Simulation summary

r2SCAN+rVV10 run on InPAs (24.4% As) (space group F-43m), random solid solution finished: average In–P bond length = 2.55 Å, average In–As bond length = 2.62 Å
r²SCAN run on Ir0.746Pd0.254 (space group Fm-3m), random alloy finished: average first-neighbour Ir–Ir interatomic distance = 2.71 Å, average Ir–Pd bond length = 2.74 Å, average first-neighbour Pd–Pd interatomic distance = 2.74 Å